amorphous HfAl2O5, Ca on Al's site, mean over sites; HSE06 (remark: this method failed its lab check; a learned potential made the glass); ε(0/-1) − E$_{v}$: 1.07 eV; E$_{c}$ − ε(0/-1): 4.66 eV
ordered Cd$_{0.2}$Zn$_{0.8}$S (R3m); PET-OMat-S (machine-learned potential); compression modulus: 65 GPa
AgCrTeO$_{6}$ (Cc); r2SCAN (remark: without LO-TO splitting); top zone-centre optical mode: 690 cm^-1
ordered In$_{0.5}$Al$_{0.5}$BN$_{2}$ (Pmm2); r2SCAN; D$_{calc}$: 5.053 g/cm^3; average nearest-neighbor distance: 1.732 Å; a-axis lattice constant: 2.863 Å; lattice parameter b: 5.782 Å; unit-cell edge length c: 4.356 Å; d$_{avg}$ (N site to first-shell neighbours): 1.710 Å
AgSn$_{2}$As$_{3}$ (Cc); r²SCAN+rVV10; elastic stiffness C11: 93.5 GPa; elastic stiffness C12: 43.2 GPa; elastic stiffness C13: 37.2 GPa; elastic stiffness C22: 97.9 GPa; elastic stiffness C23: 38.6 GPa; elastic stiffness C33: 101 GPa
BaThSc$_{2}$OsGeN (P4/nmm); r2SCAN; compression modulus: 58 GPa
InAlO$_{3}$ (P6$_{3}$/mmc); r2SCAN; E$_{form}$: -2.52 eV per atom
LiH$_{3}$As$_{2}$O$_{7}$ (C2/m), conduction-band electrons; r²SCAN + SOC; S at carrier concentration 1e+18 cm⁻³ and T = 300 K: -416 uV/K; S at carrier concentration 1e+19 cm⁻³ and T = 300 K: -224 uV/K; S at carrier concentration 1e+20 cm⁻³ and T = 300 K: -75 uV/K
LiLaNpO$_{5}$ (C2/c); r2SCAN; E$_{form}$: -3.16 eV per atom
YAuP$_{2}$ (P4/nmm); r2SCAN; E$_{form}$: -0.77 eV per atom
Ti$_{2}$AuC MAX phase; r²SCAN+SOC; atomic volume: 13.8 A^3/atom
HfNiPt (P4/nmm); r2SCAN; E$_{form}$: -0.82 eV per atom
Pb$_{5}$CdSe$_{6}$ (010) (C2/m), thickness t = 6.4 Å; MACE-MPA-0 (machine-learned potential); surface energy per unit area: 0.36 J/m^2
InB2As2Sb (Imm2); PBEsol; lowest zone-center optical phonon frequency (negative if imaginary): 61.64 cm^-1
Ni$_{3}$CoO$_{4}$ (Pm-3m); r²SCAN+U; maximum local magnetic moment: 2.58 μ_B; spontaneous magnetization: 0.00 T; energetic preference for ferromagnetism over the lowest-lying alternative ordering: -98 meV per magnetic atom
TlScP$_{2}$S$_{6}$ (Fdd2); r²SCAN+rVV10; hole effective mass along b: 1.6 m_e; hole mass along the a-axis: 2.3 m_e; hole effective mass along [001]: 3.8 m_e
CsAcMnSe3 (Cmcm); r²SCAN+rVV10; effective electron mass in the c direction: 1.3 m_e; a-axis electron effective mass: 7.2 m_e; electron effective mass along b: 18 m_e
CoCrSbO6 (P42nm); r²SCAN+U; r.m.s. amplitude of thermal vibration of Co along the c-axis at T = 298 K: 0.046 Å; root-mean-square displacement of cobalt perpendicular to the c axis at 298 K: 0.051 Å; r.m.s. amplitude of thermal vibration of Cr along the c-axis at T = 298 K: 0.048 Å; root-mean-square displacement of chromium perpendicular to the c axis at 298 K: 0.055 Å; r.m.s. amplitude of thermal vibration of Sb along the c-axis at T = 298 K: 0.046 Å; root-mean-square displacement of antimony perpendicular to the c axis at 298 K: 0.052 Å
MgSO4·H2O (C2/c), Cu on Mg's site; DD-RSH-CAM; ε(+1/0) − E$_{v}$: 1.21 eV; E$_{c}$ − ε(+1/0): 9.58 eV; ε(0/-1) − E$_{v}$: 7.59 eV; E$_{c}$ − ε(0/-1): 3.20 eV
C$_{16}$H$_{14}$Cl$_{2}$N$_{4}$OZn (P-1); r²SCAN+rVV10; average Bader charge of Zn: 1.22 e; average Bader charge of C: 0.19 e; average Bader charge of O: -1.14 e; average Bader charge of N: -0.84 e; average Bader charge of Cl: -0.69 e
Gd2Si2O7 (P-1); r2SCAN; shear modulus G: 52 GPa; Young modulus: 137 GPa
RbNaTa2O6 (P4/mmm); r2SCAN; atomic volume: 12.7 A^3/atom
Sc$_{2}$Ni$_{2}$Zn (P4/mbm); r2SCAN; Fermi-level DOS projected onto Sc 3d orbitals (per eV per Sc atom): 1.04; Fermi-level DOS projected onto Ni 3d orbitals (per eV per Ni atom): 0.41; Fermi-level DOS projected onto Zn 3d orbitals (per eV per Zn atom): 0.008
CaFe5O7 (P21/m); r²SCAN+U; valence-band separation E$_{v1}$ − E$_{v2}$ within the VBM spin channel: 0.00 eV